{"formula": "cubic yttrium tetrahydroborate (Y(BH4)3)", "sg": "Fm-3c", "case": "H self-interstitial (H_i)", "xc": "HSE06 hybrid DFT", "transition level above valence band (+1/-1) [eV]": 4.63, "transition level below conduction band (+1/-1) [eV]": 1.27}
{"formula": "tetragonal molybdenum dioxide (101) covered by tetragonal tantalum dioxide (101), coincidence cell 2", "xc": "r2SCAN+rVV10", "work of separation [J/m²]": 3.95, "shortest distance across [Å]": 1.97}
{"formula": "monoclinic MnTa2Se2S4", "sg": "Cc", "xc": "r2SCAN+rVV10", "density [g/cm³]": 6.52}
{"formula": "orthorhombic Ni6Cu2Zn", "sg": "Fmmm", "xc": "PET-OMat-S (machine-learned potential)", "formation energy [eV per atom]": -0.04}
{"formula": "rhombohedral Mn3Ir25", "sg": "R3", "xc": "r2SCAN meta-GGA", "formation energy [eV per atom]": -0.09}
{"formula": "cubic cadmium sulfide (100) covered by orthorhombic Pd3S(111)", "xc": "r2SCAN+rVV10", "remark": "this method failed a lab check: work of separation", "work of separation [J/m²]": 1.65}
{"formula": "Tb(SeO3)Cl", "sg": "Pnma", "xc": "r2SCAN meta-GGA", "vibrational free energy (50 K) [meV/atom]": 56, "vibrational free energy (100 K) [meV/atom]": 53, "vibrational free energy (200 K) [meV/atom]": 37, "vibrational free energy (298 K) [meV/atom]": 13, "vibrational free energy (600 K) [meV/atom]": -97, "vibrational free energy (1000 K) [meV/atom]": -300}
{"formula": "rhombohedral LaCu3", "sg": "R-3m", "xc": "r2SCAN meta-GGA", "volume [Å³ per atom]": 18.6}
{"formula": "tetragonal Ba2SrLa3Ca6", "sg": "I4mm", "xc": "HISS", "volume [Å³ per atom]": 47.9}
{"formula": "wurtzite aluminium nitride", "case": "C substitutional on N neighboring a Ga substitutional on Al (C_N–Ga_Al)", "xc": "HSE06 hybrid DFT", "remark": "C_N–Ga_Al(+5) may not be converged", "net spin moment (charge +5) [μB]": 0}
{"formula": "monoclinic Fe2V(PO4)3", "sg": "C2/c", "xc": "r2SCAN+U", "rms displacement along one axis at 298 K (Fe) [Å]": 0.073, "rms displacement along one axis at 298 K (V) [Å]": 0.069, "rms displacement along one axis at 298 K (P) [Å]": 0.069, "rms displacement along one axis at 298 K (O) [Å]": 0.102}
{"formula": "tetragonal SrAl12", "sg": "I4/mmm", "xc": "r2SCAN meta-GGA", "permittivity at 633 nm (ε1)": -42, "permittivity at 633 nm (ε2)": 32}
{"formula": "rhombohedral ZnAlAsS", "sg": "R3m", "case": "under biaxial strain of +3% in the (10-10) plane", "xc": "MGGAC", "calculated band gap [eV]": 2.11}
{"formula": "triclinic AsS2", "sg": "P-1", "xc": "r2SCAN+rVV10", "electron density of states mass [m_e]": 1.5, "effective density of conduction states at 300 K [per cm³]": 4.8e+19, "distance to the next conduction band [eV]": 0.23, "hole mass [m_e]": 0.73, "hole density of states mass [m_e]": 2.5, "effective density of valence states at 300 K [per cm³]": 9.7e+19}
{"formula": "cubic nickel orthotitanate (Ni2TiO4)", "sg": "Fd-3m", "case": "(100) surface, outermost layer a half layer of Ni2O4, subsurface Ti", "xc": "r2SCAN+U", "surface energy [J/m²]": 1.55}
{"formula": "Zr2Ti2N3", "sg": "C2/m", "xc": "r2SCAN meta-GGA", "magnetic moment [μB per atom]": 0.00}